Computed values

When LaNb2N4 (space group Cmcm) is calculated with r2SCAN, the absolute value of the nuclear quadrupole coupling constant of niobium is 72.7 MHz and the highest NQR transition frequency for Nb is 12.1 MHz.
When In3Sr2Ba (space group P4/mmm) is calculated with r2SCAN, the absolute value of the nuclear quadrupole coupling constant of strontium is 3.22 MHz and the highest NQR transition frequency for Sr is 0.537 MHz.
We ran r²SCAN+rVV10 on NbCoTe5 (space group Cmcm) and found that its absolute value of the nuclear quadrupole coupling constant of niobium is 13.2 MHz and its highest NQR transition frequency for Nb is 2.11 MHz.
We ran r2SCAN on Sn2Mn2Ba (space group I4/mmm) and found that its absolute value of the nuclear quadrupole coupling constant of manganese is 2.25 MHz, its highest NQR transition frequency for Mn is 0.674 MHz, its EFG tensor eigenvalue Vzz for Sn is 19.8 ×10²¹ V/m² and its electric field gradient asymmetry η at the tin nucleus is 0.00.
We ran r2SCAN on RhLaBa3O6 (space group R-3c) and found that its absolute value of the nuclear quadrupole coupling constant of lanthanum is 197 MHz, its highest NQR transition frequency for La is 42.2 MHz, its EFG tensor eigenvalue Vzz for Rh is 2.63 ×10²¹ V/m², its electric field gradient asymmetry η at the rhodium nucleus is 0.00, its EFG tensor eigenvalue Vzz for O is 8.90 ×10²¹ V/m² and its electric field gradient asymmetry η at the oxygen nucleus is 0.18.
When Y3AgAu2In3 (space group P-62m) is calculated with r2SCAN, the absolute value of the nuclear quadrupole coupling constant of indium is 108 MHz and the highest NQR transition frequency for In is 18.0 MHz.
We ran r2SCAN on In3Mg2Ca (space group P63/mmc) and found that its absolute value of the nuclear quadrupole coupling constant of magnesium is 4.70 MHz and its highest NQR transition frequency for Mg is 1.41 MHz.
We ran r2SCAN on CuLa2AsS5 (space group Cmc21) and found that its absolute value of the nuclear quadrupole coupling constant of arsenic is 32.1 MHz and its highest NQR transition frequency for As is 17.1 MHz.
When Ti2V2Ru (space group I4/mmm) is calculated with r2SCAN, the absolute value of the nuclear quadrupole coupling constant of vanadium is 2.38 MHz, the highest NQR transition frequency for V is 0.491 MHz, the EFG tensor eigenvalue Vzz for Ru is -2.98 ×10²¹ V/m², the electric field gradient asymmetry η at the ruthenium nucleus is 0.38, the absolute value of the nuclear quadrupole coupling constant of ruthenium is 33.1 MHz and the highest NQR transition frequency for Ru is 9.67 MHz.
We ran r2SCAN on MnNbB3 (space group Cmcm) and found that its absolute value of the nuclear quadrupole coupling constant of manganese is 26.6 MHz and its highest NQR transition frequency for Mn is 7.86 MHz.
When Ni2TaZr3 (space group Fmm2) is calculated with r2SCAN, the absolute value of the nuclear quadrupole coupling constant of nickel is 6.70 MHz and the highest NQR transition frequency for Ni is 3.62 MHz.
We ran r2SCAN on K2SO3 (space group P-3m1) and found that its absolute value of the nuclear quadrupole coupling constant of oxygen is 7.35 MHz and its highest NQR transition frequency for O is 2.20 MHz.
We ran r2SCAN on PtMgBiO6 (space group P42nm) and found that its absolute value of the nuclear quadrupole coupling constant of magnesium is 3.76 MHz and its highest NQR transition frequency for Mg is 1.12 MHz.
We ran r2SCAN on Ga3PtPdRhSc3 (space group P-6) and found that its absolute value of the nuclear quadrupole coupling constant of gallium is 19.6 MHz and its highest NQR transition frequency for Ga is 9.81 MHz.
When Ba2SbS3 (space group Immm) is calculated with r²SCAN+rVV10, the absolute value of the nuclear quadrupole coupling constant of antimony is 368 MHz and the highest NQR transition frequency for Sb is 108 MHz.
When InCu2Pt8 (space group C2/m) is calculated with r2SCAN, the absolute value of the nuclear quadrupole coupling constant of indium is 60.9 MHz and the highest NQR transition frequency for In is 10.1 MHz.
We ran r²SCAN+rVV10 on SnCs2I2Cl4 (space group I4/mmm) and found that its absolute value of the nuclear quadrupole coupling constant of chlorine is 31.1 MHz and its highest NQR transition frequency for Cl is 15.6 MHz.
We ran r2SCAN on Al2PdRhLa (space group P4/nmm) and found that its absolute value of the nuclear quadrupole coupling constant of palladium is 24.0 MHz, its highest NQR transition frequency for Pd is 7.21 MHz, its EFG tensor eigenvalue Vzz for Rh is 8.97 ×10²¹ V/m² and its electric field gradient asymmetry η at the rhodium nucleus is 0.00.
We ran r2SCAN on Ni2BaSi2 (space group Cmcm) and found that its absolute value of the nuclear quadrupole coupling constant of nickel is 10.5 MHz, its highest NQR transition frequency for Ni is 5.27 MHz, its EFG tensor eigenvalue Vzz for Si is 3.46 ×10²¹ V/m² and its electric field gradient asymmetry η at the silicon nucleus is 0.59.
We ran r2SCAN on RuCaAs2 (space group P4/nmm) and found that its absolute value of the nuclear quadrupole coupling constant of ruthenium is 54.6 MHz and its highest NQR transition frequency for Ru is 16.4 MHz.
When GaLa2SbO7 (space group Imma) is calculated with r2SCAN, the absolute value of the nuclear quadrupole coupling constant of antimony is 166 MHz and the highest NQR transition frequency for Sb is 49.3 MHz.
We ran r2SCAN on GaKP4O12 (space group C2/m) and found that its absolute value of the nuclear quadrupole coupling constant of gallium is 11.8 MHz and its highest NQR transition frequency for Ga is 6.50 MHz.
We ran r²SCAN+U on CrPtCuO6 (space group C2/c) and found that its absolute value of the nuclear quadrupole coupling constant of chromium is 12.4 MHz and its highest NQR transition frequency for Cr is 6.31 MHz.
We ran r²SCAN+U on CoV2O10P2 (space group P21/c) and found that its absolute value of the nuclear quadrupole coupling constant of vanadium is 9.01 MHz, its highest NQR transition frequency for V is 1.93 MHz, its EFG tensor eigenvalue Vzz for P is -1.50 ×10²¹ V/m² and its electric field gradient asymmetry η at the phosphorus nucleus is 0.94.
We ran r2SCAN on Ca3SbBO3 (space group P63/mmc) and found that its absolute value of the nuclear quadrupole coupling constant of boron is 2.78 MHz, its highest NQR transition frequency for B is 1.39 MHz, its EFG tensor eigenvalue Vzz for O is -4.26 ×10²¹ V/m², its electric field gradient asymmetry η at the oxygen nucleus is 0.79, its absolute value of the nuclear quadrupole coupling constant of oxygen is 2.64 MHz and its highest NQR transition frequency for O is 0.722 MHz.
We ran r2SCAN on ScBiTeO6 (space group P-31c) and found that its absolute value of the nuclear quadrupole coupling constant of scandium is 16.8 MHz, its highest NQR transition frequency for Sc is 3.60 MHz, its EFG tensor eigenvalue Vzz for Te is 2.20 ×10²¹ V/m², its electric field gradient asymmetry η at the tellurium nucleus is 0.00, its EFG tensor eigenvalue Vzz for O is 10.8 ×10²¹ V/m² and its electric field gradient asymmetry η at the oxygen nucleus is 0.44.
When ZnPd5Mg2 (space group Pbam) is calculated with r2SCAN, the absolute value of the nuclear quadrupole coupling constant of zinc is 6.24 MHz and the highest NQR transition frequency for Zn is 1.78 MHz.
When AlCu6O8Cl (space group R-3m) is calculated with r2SCAN, the absolute value of the nuclear quadrupole coupling constant of chlorine is 1.19 MHz and the highest NQR transition frequency for Cl is 0.597 MHz.
When ZrHfS4 (space group C2/m) is calculated with r²SCAN+rVV10, the absolute value of the nuclear quadrupole coupling constant of zirconium is 2.21 MHz and the highest NQR transition frequency for Zr is 0.664 MHz.
When Sn3AlAg4Sr2 (space group P-4m2) is calculated with r2SCAN, the absolute value of the nuclear quadrupole coupling constant of aluminum is 5.78 MHz and the highest NQR transition frequency for Al is 1.73 MHz.
We ran r2SCAN on Zn2NbHf3 (space group P4/mmm) and found that its absolute value of the nuclear quadrupole coupling constant of zinc is 2.45 MHz and its highest NQR transition frequency for Zn is 0.734 MHz.
We ran r2SCAN on TiScB4 (space group Immm) and found that its absolute value of the nuclear quadrupole coupling constant of titanium is 15.0 MHz, its highest NQR transition frequency for Ti is 3.20 MHz, its EFG tensor eigenvalue Vzz for B is 0.49 ×10²¹ V/m², its electric field gradient asymmetry η at the boron nucleus is 0.13, its absolute value of the nuclear quadrupole coupling constant of boron is 0.477 MHz and its highest NQR transition frequency for B is 0.239 MHz.